Computed values

With r2SCAN, we obtain for Ta<sub>4</sub>W<sub>5</sub>Mo<sub>4</sub> in C2/m an ε<sub>2</sub>^inter(3 eV) of 20 and an ε<sub>2</sub>^inter(5 eV) of 20.
Calculations on Na<sub>2</sub>(NH<sub>3</sub>)<sub>2</sub>B<sub>12</sub>H<sub>12</sub> in P-3m1 with r²SCAN+rVV10 yield a principal EFG component V<sub>zz</sub> at the Na site of -1.81 ×10²¹ V/m², an asymmetry parameter η of the Na EFG tensor of 0.00, an absolute value of the nuclear quadrupole coupling constant of sodium of 4.56 MHz, a highest zero-field quadrupole resonance frequency of the Na nuclei of 2.28 MHz, a principal EFG component V<sub>zz</sub> at the N site of -7.60 ×10²¹ V/m² and an asymmetry parameter η of the N EFG tensor of 0.00.
With r2SCAN, we obtain for Sr<sub>2</sub>Au<sub>4</sub>ZnSi<sub>3</sub> in P-4m2 a NN Au–Si separation of 2.48 Å, a NN Au–Zn separation of 2.58 Å and a NN Sr–Si separation of 3.36 Å.
Calculations on HgCd3O4 in Pmmm (+3% uniaxial strain along [010], other dimensions held) with BEEF-vdW yield a lowest q = 0 optical phonon frequency ν<sub>opt</sub> (minus sign if imaginary) of 67.55 cm^-1.
Calculations on Y3Ir2In3 in P-62m with r2SCAN yield an ε<sub>2</sub>^inter(0.5 eV) of 112, an ε<sub>2</sub>^inter(0.75 eV) of 78, an ε<sub>2</sub>^inter(1 eV) of 42, an ε<sub>2</sub>^inter(1.25 eV) of 33, an ε<sub>2</sub>^inter(1.5 eV) of 20 and an ε<sub>2</sub>^inter(2 eV) of 16.
Calculations on S<sub>N</sub> in V<sub>3</sub>PdN in R-3m (substitution level 1/7) with HSE12s (remark: doubtful: the cells may differ in a second way, such as a distortion that only some of them made, so their differences needn't come from the stated change) yield a DOS near E<sub>F</sub> (about ±0.4 eV) of 0.485 states/eV per atom.
Calculations on Sc<sub>4</sub>Sb<sub>2</sub>AsTe in P2/m with r2SCAN yield an ε<sub>2</sub>^inter(0.5 eV) of 4.8, an ε<sub>2</sub>^inter(0.75 eV) of 7.1, an ε<sub>2</sub>^inter(1 eV) of 9.6, an ε<sub>2</sub>^inter(1.25 eV) of 10, an ε<sub>2</sub>^inter(1.5 eV) of 11 and an ε<sub>2</sub>^inter(2 eV) of 11.
Calculations on Pb<sub>4</sub>H<sub>6</sub>Cl<sub>10</sub>Si<sub>4</sub> in P-1 (-3.6% uniaxial deformation along [100]) with LDA yield a m<sub>e</sub>* of 1.04 mₑ.
Calculations on lanthanum tritelluride in Cmcm with r²SCAN + spin-orbit coupling (remark: The undoped crystal's own electrons and holes change the coefficient by 10 μV/K or more up to 10²¹ per cm³ at 300 K, up to 10²¹ at 600 K and up to 10²¹ at 900 K, and the second set's often at heavier doping and lower temperature too. Those values, of which some even have their sign reversed, hang on the overlap, and on giving electrons and holes the same relaxation time. r2SCAN can close a real gap. HSE06 gives these bands no gap) yield a S<sub>c</sub> (undoped, 300 K) of -2 uV/K.
Calculations on MnNbF<sub>6</sub> in Fm-3m with r²SCAN+U yield a number of 3d electrons per manganese atom in filled states of 5.1, a Mn 3d-band center vs. VBM (occupied states) of -4.03 eV, a number of 4d electrons per niobium atom in filled states of 2.5, a Nb 4d-band center vs. VBM (occupied states) of -5.75 eV, a number of 2p electrons per fluorine atom in filled states of 5.6 and a F 2p-band center vs. VBM (occupied states) of -6.88 eV.
Calculations on Ti4AlGe6Si in I-4m2 with r2SCAN yield an elastic modulus c<sub>11</sub> of 253 GPa, an elastic modulus c<sub>12</sub> of 94.5 GPa, an elastic modulus c<sub>13</sub> of 54.6 GPa, an elastic modulus c<sub>33</sub> of 197 GPa, an elastic modulus c<sub>44</sub> of 88.4 GPa and an elastic modulus c<sub>66</sub> of 121 GPa.
With r2SCAN, we obtain for Ca<sub>2</sub>TaN<sub>3</sub> in Cmc2<sub>1</sub> a B<sub>0</sub> of 122 GPa.